Calculated properties

MgCoRuSn (F-43m); r2SCAN meta-GGA; volume of the unit cell (16 atoms): 240.6 Å³
Fr2ScAgCl6 (Fm-3m); MS1; volume of the unit cell: 1209 Å³; number of atoms in the cell: 40
orthorhombic GeIr₂O₆ (Pmma, orthorhombic); HSE06 hybrid DFT; volume of the unit cell: 366.1 Å³; number of atoms in the cell: 36; volume per atom: 10.17 Å³
yellow-phase rubidium tin iodide; HSE06+D3; volume of the unit cell: 792.6 Å³; number of formula units Z: 4
monoclinic Ni₃Cu₃Te (C2/m, monoclinic); r2SCAN meta-GGA; volume of the unit cell: 1170 Å³; number of atoms in the cell: 84; volume per atom: 13.93 Å³
triclinic Li₂Fe₃F₈ (P-1, triclinic); HSE06 hybrid DFT; volume of the unit cell: 147.2 Å³; number of formula units Z: 1
monoclinic Bi₂Sb₂SeTe₅ (C2/m, monoclinic); rVV10; volume of the unit cell: 684.8 Å³; number of atoms in the cell: 20
monoclinic Ba₂Ca₂Ag₄As₃P (Cm, monoclinic); r2SCAN meta-GGA; volume of the unit cell: 587.6 Å³; number of formula units Z: 2; volume per atom: 24.48 Å³